Calculated properties

## Zr4Ca4Ge7SiO28 (No. 1)
r²SCAN results
cell volume V (44 atoms): 585.6 Å³

## Rh3B2 (No. 167)
r²SCAN results
cell volume V (hexagonal axes): 342.3 Å³
number of formula units Z: 6
volume per atom: 11.41 Å³

## Al2WO6 (P42/mnm)
r²SCAN results
cell volume V: 173.0 Å³
number of formula units Z: 2

## Al3ZnIr4 (No. 229)
r²SCAN results
cell volume V (16 atoms): 214.7 Å³
volume per atom: 13.42 Å³

## Pt5Fe (No. 12)
GGA-PBEsol results
cell volume V (12 atoms): 174.9 Å³

## Tl2Zr3B4 (No. 164)
r²SCAN results
cell volume V: 134.4 Å³
number of formula units Z: 1
volume per atom: 14.93 Å³

## Fe2CeCaO6 (No. 155)
GGA-PBEsol results
cell volume V (hexagonal axes): 319.1 Å³
number of formula units Z: 3

## Cd8Mg3CaTe12 (No. 1)
HSEsol results
cell volume V: 827.0 Å³
number of atoms in the cell: 24
volume per atom: 34.46 Å³

## PbF2 (No. 129)
r2SCAN+rVV10 results
cell volume V (6 atoms): 91.80 Å³

## SrBeAsH (P3m1)
r²SCAN results
cell volume V (Z = 1): 65.59 Å³

## La9ScMg2 (P4/mmm)
r²SCAN results
cell volume V (Z = 1): 406.6 Å³
volume per atom: 33.88 Å³

## Ni4PbTl3O14 (No. 166)
r²SCAN results
cell volume V (hexagonal axes, Z = 3): 725.3 Å³

## NbMnLaSrO6 (No. 7)
r2SCAN+U results
cell volume V (Z = 2): 265.0 Å³

## AlGa2P3 (No. 8)
GGA-PBEsol results
cell volume V (24 atoms): 485.5 Å³
volume per atom: 20.23 Å³

## SnCd4Se4Te (R3m)
GGA-PBEsol results
cell volume V (hexagonal axes, Z = 3): 718.0 Å³
volume per atom: 23.93 Å³

## Ru3Cu3NbTa2Ti3 (No. 35)
PET-OMat-S (machine-learned potential) results
cell volume V (24 atoms): 361.2 Å³
volume per atom: 15.05 Å³